Calculated properties

tetragonal Ba$_2$FeWO$_6$ (P4mm) | HSE06 | theoretical least direct gap: 2.07 eV | density: 7.30 g/cm³